Calculated properties

When BaVN3 (space group #11) is calculated with r²SCAN, the solar absorptance of an opaque sample is 64 %, the luminous transmittance of a 10 nm thick film is 45 %, the spectral width of the indefinite-permittivity range is 0.00 eV and the interband ε2 averaged over 800–2500 nm is 6.5.
We ran r²SCAN on La5Ge3P (space group #193) and found that its solar absorptance of an opaque sample is 54 %, its luminous transmittance of a 10 nm thick film is 27 %, its spectral width of the indefinite-permittivity range is 0.00 eV and its interband ε2 averaged over 800–2500 nm is 22.
We ran r²SCAN on CuAsO3 (space group #148) and found that its solar absorptance of an opaque sample is 80 %, its luminous transmittance of a 10 nm thick film is 67 %, its spectral width of the indefinite-permittivity range is 0.00 eV and its interband ε2 averaged over 800–2500 nm is 3.6.
We ran r²SCAN+rVV10 on LaAgSb (space group P63/mmc) and found that its solar absorptance of an opaque sample is 54 %, its luminous transmittance of a 10 nm thick film is 24 %, its spectral width of the indefinite-permittivity range is 0.00 eV and its interband ε2 averaged over 800–2500 nm is 11.
When Ba3In2Si3 (space group Cmcm) is calculated with r²SCAN, the solar absorptance of an opaque sample is 53 %, the luminous transmittance of a 10 nm thick film is 21 %, the spectral width of the indefinite-permittivity range is 0.00 eV and the interband ε2 averaged over 800–2500 nm is 14.